First-principles data

Mn6ZnSnN2 in P4/mmm, on the lattice of Mn6ZnGeN2
functional: PBEsol+DMFT
electronic specific-heat coefficient γ: 127.8 mJ/(mol K²)

LiTi2C in R-3m
functional: PBEsol+DMFT
electronic specific-heat coefficient γ: 12.068 mJ/(mol K²)

Fe2AlB2 in P4/mbm, (100) surface, 8.3 Å film
functional: PBEsol+DMFT
electronic specific-heat coefficient γ: 29.515 mJ/(mol K²)

tetragonal hafnium nickel sulfide HfNi4S4 in I-42m
functional: PBEsol+DMFT
electronic specific-heat coefficient γ: 58.689 mJ/(mol K²)